First-principles data

According to PBEsol, NbNiP8 (P-31c) (wavelength: 633, thickness: 10) has a yellowness b* of 2, a chroma C* of 3, a share of sunlight that a flat surface absorbs of 44 %, a transmittance of daylight through a film 10 nm thick of 20 %, a width of the hyperbolic range of photon energy of 0.00 eV and a contrast of the reflectance between polarisations at 633 nm of 0 points. At the PBEsol level, LiMgGe (#59) (wavelength: 250, thickness: 10) shows a yellowness b* of -8, a chroma C* of 9, a share of sunlight that a flat surface absorbs of 43 %, a transmittance of daylight through a film 10 nm thick of 15 %, a width of the hyperbolic range of photon energy of 1.29 eV and a contrast of the reflectance between polarisations at 250 nm of 8 points. According to r2SCAN, SrBi3 (#139) (wavelength: 555, thickness: 10) has a yellowness b* of -1, a chroma C* of 1, a share of sunlight that a flat surface absorbs of 27 %, a transmittance of daylight through a film 10 nm thick of 22 %, a width of the hyperbolic range of photon energy of 0.00 eV and a contrast of the reflectance between polarisations at 555 nm of 11 points. At the PBEsol level, Sc2SCl2 (#164) (wavelength: 633, thickness: 10) shows a yellowness b* of -4, a chroma C* of 4, a share of sunlight that a flat surface absorbs of 47 %, a share of daylight that a film 10 nm thick passes of 48 % and a width of the hyperbolic range of photon energy of 1.14 eV. According to PBEsol, Y6NiCu5Si6 (#189) (wavelength: 633, thickness: 10) has a yellowness b* of 11, a chroma C* of 16, a share of sunlight that a flat surface absorbs of 44 %, a transmittance of daylight through a film 10 nm thick of 48 %, a width of the hyperbolic range of photon energy of 0.00 eV and a contrast of the reflectance between polarisations at 633 nm of 14 points. At the PBEsol level, Mg2RuRh (#225) (wavelength: 633, thickness: 10) shows a yellowness b* of 2, a chroma C* of 13, a share of sunlight that a flat surface absorbs of 27 %, a transmittance of daylight through a film 10 nm thick of 46 %, a width of the hyperbolic range of photon energy of 0.00 eV and a contrast of the reflectance between polarisations at 633 nm of 0 points. According to PBE, Na3Li2Bi4 (#139) (wavelength: 633, thickness: 10) has a yellowness b* of 12, a chroma C* of 12, a share of sunlight that a flat surface absorbs of 31 %, a width of the hyperbolic range of photon energy of 1.42 eV and a contrast of the reflectance between polarisations at 633 nm of 58 points. At the PBEsol level, CaZn2Al2 (#139) (wavelength: 633, thickness: 10) shows a yellowness b* of 4, a chroma C* of 6, a share of sunlight that a flat surface absorbs of 36 %, a transmittance of daylight through a film 10 nm thick of 16 %, a width of the hyperbolic range of photon energy of 0.00 eV and a contrast of the reflectance between polarisations at 633 nm of 6 points. According to PBEsol, LiMgIrGe (#216) (wavelength: 532, thickness: 10) has a yellowness b* of -2, a chroma C* of 4, a share of sunlight that a flat surface absorbs of 37 %, a transmittance of daylight through a film 10 nm thick of 40 %, a width of the hyperbolic range of photon energy of 0.00 eV and a contrast of the reflectance between polarisations at 532 nm of 0 points. At the PBE level, SrPtN (#123) (wavelength: 633, thickness: 10) shows a yellowness b* of 2, a chroma C* of 4, a share of sunlight that a flat surface absorbs of 53 %, a share of daylight that a film 10 nm thick passes of 70 % and a width of the hyperbolic range of photon energy of 2.22 eV. At the PBEsol level, Sr4NiPt (R-3m) (wavelength: 633, thickness: 10) shows a yellowness b* of 9, a chroma C* of 9, a share of sunlight that a flat surface absorbs of 48 %, a transmittance of daylight through a film 10 nm thick of 45 %, a width of the hyperbolic range of photon energy of 0.00 eV and a contrast of the reflectance between polarisations at 633 nm of 5 points.